Computed values

| Formula | Space group | Functional | Remark | Result |
|---|---|---|---|---|
| YSc2InN4 | I4/mmm | GGA-PBEsol | - | unit-cell volume 198.1 Å³; number of formula units Z 2 |
| Hf2 Mo3 N6 | #193 | r²SCAN | - | unit-cell volume (Z = 2) 245.1 Å³ |
| ReMn2Sn | Fm-3m | PET-OMat-S (machine-learned potential) | - | unit-cell volume 224.5 Å³; number of formula units Z 4 |
| Mg1 O2 Zn1 | #123 | SevenNet-0 (machine-learned potential) | - | unit-cell volume 39.71 Å³; number of formula units Z 1; volume per atom 9.928 Å³ |
| Cu2 Ir1 | #12 | PET-OMat-S (machine-learned potential) | - | unit-cell volume (12 atoms) 154.6 Å³; volume per atom 12.88 Å³ |
| MgTi2Au | P4/mmm | r²SCAN | - | unit-cell volume (20 atoms) 353.0 Å³ |
| palladium monoantimonide | #216 | r²SCAN | - | unit-cell volume 211.4 Å³; number of atoms in the cell 8 |
| La1 P2 Pd2 | #69 | LDA | - | unit-cell volume (Z = 4) 335.6 Å³ |
| ordered Cd0.2Zn0.8S0.8Te0.1Se0.1 | #6 | GGA-PBEsol | - | unit-cell volume (20 atoms) 428.8 Å³ |
| Cd1 Hg1 Se5 Zn3 | #160 | Stillinger-Weber (force field) | - | unit-cell volume (hexagonal axes) 740.6 Å³; number of formula units Z 3 |
| Ga4PAsSb2 | Amm2 | GGA-PBEsol | - | unit-cell volume 396.8 Å³; number of formula units Z 2; volume per atom 24.80 Å³ |
| ordered Hg0.5Zn0.5Te | #156 | PET-OMAD-S (machine-learned potential) | - | unit-cell volume (4 atoms) 124.9 Å³; volume per atom 31.21 Å³ |
| N2 O1 Ti6 | #162 | r2SCAN+rVV10 | - | unit-cell volume (Z = 1) 109.6 Å³; volume per atom 12.18 Å³ |
| GeSi7 | Pm | GGA-PBE | - | unit-cell volume 166.3 Å³; number of atoms in the cell 8 |
| quadruple perovskite CaCu3V4O12 | - | PET-OMat-S (machine-learned potential) | - | unit-cell volume (Z = 2) 403.8 Å³; volume per atom 10.10 Å³ |
| Ti3In | Pm-3n | r²SCAN | - | unit-cell volume (Z = 2) 144.6 Å³ |
| Au7 Bi1 Cr1 | #99 | r²SCAN | - | unit-cell volume (9 atoms) 181.3 Å³ |
| As2 O6 Sr1 | #12 | r2SCAN+D3(BJ)-ATM | - | unit-cell volume (18 atoms) 228.7 Å³ |
| RbBiCu2Cl6 | R-3 | r2SCAN+rVV10 | - | unit-cell volume (hexagonal axes, 30 atoms) 895.5 Å³; volume per atom 29.85 Å³ |
| Be1 Co2 Si1 Y1 | #123 | r²SCAN | - | unit-cell volume (10 atoms) 138.7 Å³; volume per atom 13.87 Å³ |
| Cu2 Ga1 Pt4 | #1 | r²SCAN | - | unit-cell volume 198.7 Å³; number of formula units Z 2 |
| Ca1 O4 Sr3 | #65 | MACE-MPA-0+D3(BJ) (machine-learned potential) | - | unit-cell volume 260.3 Å³; number of formula units Z 2; volume per atom 16.27 Å³ |
| Sc4GaTe | Pnma | r²SCAN | - | unit-cell volume (24 atoms) 534.7 Å³ |
| In2 P1 Sb1 | #122 | HSE | - | unit-cell volume 479.4 Å³; number of formula units Z 4; volume per atom 29.96 Å³ |
| In2AsSb | Pmc21 | GGA-PBEsol | - | unit-cell volume (8 atoms) 248.3 Å³ |
| As2 Bi4 Se3 | #164 | r2SCAN+D4 | - | unit-cell volume 253.5 Å³; number of atoms in the cell 9; volume per atom 28.17 Å³ |
| B1 Nb2 O1 | #166 | GGA-PBE | - | unit-cell volume (hexagonal axes, 12 atoms) 143.5 Å³; volume per atom 11.96 Å³ |
| As1 Ba1 O6 Os1 | #149 | GAM | not the ground state | unit-cell volume (Z = 1) 133.7 Å³ |
| Na3LiH4 | Cmmm | r²SCAN | - | unit-cell volume 198.7 Å³; number of atoms in the cell 16; volume per atom 12.42 Å³ |
| Fe1 Ir1 La1 Si2 | #119 | TM | - | unit-cell volume 165.9 Å³; number of formula units Z 2 |
| Cu1 Ho2 O14 S2 Te2 | #2 | r²SCAN | - | unit-cell volume 277.0 Å³; number of formula units Z 1 |
| La1 Sb1 Te1 Y1 | #160 | GGA-PBEsol | - | unit-cell volume (hexagonal axes) 368.6 Å³; number of atoms in the cell 12 |